DFT results

When C6H4CuN5 (space group P-1) is calculated with r²SCAN+rVV10 shifted to the HSE06 gap, the zero-frequency electronic refractive index is 1.97, the electronic dielectric constant is 3.86, the refractive index at 589 nm is 2.07, the zero-frequency electronic birefringence Δn(0) is 0.501, the birefringence Δn at 589 nm is 0.579 and the Abbe number Vd is 10.
When electrons as charge carriers in Pt4Sb4Zr3 (space group I-42m, no. 121) is calculated with HSE06 + spin-orbit coupling, the Seebeck coefficient (1e+18 cm⁻³ doping, 300 K) is -448 μV/K, the Seebeck coefficient (1e+19 cm⁻³ doping, 300 K) is -257 μV/K, the Seebeck coefficient (1e+20 cm⁻³ doping, 300 K) is -122 μV/K and the Seebeck coefficient (1e+21 cm⁻³ doping, 300 K) is -58 μV/K.
When triclinic GdKMo2O8 is calculated with r2SCAN (remark: without LO-TO splitting), the ω_max(Γ) is 974 cm^-1.
We ran r2SCAN on CaNi2Al2 (space group P4/nmm) and found that its reflectance dip wavelength is 670 nm and its R_min at the reflectivity dip is 63 %.
When Ba2CaO6U (space group P2_1/c, no. 14) is calculated with r2SCAN, the ratio of bulk modulus to shear modulus is 2.29, the longitudinal sound velocity is 5.00 km/s, the shear wave velocity is 2.63 km/s, the average speed of sound is 2.94 km/s, the Debye characteristic temperature is 344 K and the κph,min is 0.88 W/mK.
We ran r2SCAN on HfO3Sr (space group R-3, no. 148) (T = 300 K) and found that its cubic-to-harmonic force ratio in percent at classical thermal displacements is 14, its 4ph percentage of the scattering rate of heat-carrying modes is 4 and its percent of lattice heat conduction due to interband phonon tunneling is 3.
When tetragonal As2BaNi2 is calculated with HSE06, the density of states N(E) averaged over approximately EF ± 0.2 eV is 0.549 states/eV per atom.
When CuMnP2Zn (space group Pnma, no. 62) is calculated with r²SCAN+rVV10, the largest atom-resolved magnetic moment is 3.50 μ_B, the saturation magnetization is 0.00 T, the spin polarization ratio at the Fermi energy (absolute value) is 0.00 % and the magnetic energy difference ΔE = E_other − EFM (lowest-energy other order) is -77 meV per magnetic atom.
When Al3La (space group P6_3/mmc, no. 194) is calculated with r2SCAN, the energy width ΔE of the hyperbolic window is 0.00 eV and the mean imaginary dielectric constant ε₂ due to interband transitions at wavelengths of 800 to 2500 nm is 64.
When ZrAu2Al (space group P63/mmc) is calculated with PET-OMat-S (machine-learned potential), the lowest zone-centre optic mode frequency (negative when imaginary) is 55.27 cm^-1.
When Am2Hf2O7 (space group Fd-3m, no. 227) is calculated with r2SCAN, the average Bader volume per Am atom is 17.5 Å³, the average Bader volume per Hf atom is 10.0 Å³ and the average Bader volume per O atom is 13.5 Å³.
When GdLiO2 (space group Pnma, no. 62) is calculated with r2SCAN, the NN Li–O separation is 1.90 angstrom and the NN Gd–O separation is 2.24 angstrom.
We ran r²SCAN+U on CrF4Sb (space group Pmn2_1, no. 31) and found that its average volume per atom is 16.9 Å³ per atom.
When Au2NiIn (space group I4/mmm) is calculated with PBEsol, the enthalpy of formation is -0.07 eV atom⁻¹.
We ran r²SCAN+U on LiMn2(PO4)2·2H2O (space group P1, no. 1) and found that its density of states effective mass for electrons is 11 mₑ, its effective DOS Nc (T = 300 K) is 9.3e+20 cm⁻³, its splitting between the lowest CB and the next like-spin CB is 2.00 eV, its valence-band hole effective mass is 43 mₑ, its hole density-of-states effective mass is 19 mₑ and its effective density of states for holes at room temperature is 2.1e+21 cm⁻³.
We ran r2SCAN on Mn3Pt12Sn (space group P4/mmm, no. 123) and found that its Mn spin moment magnitude (with SOC) is 4.08 μ_B and its total spin magnetization with SOC is 13.88 μB per formula unit.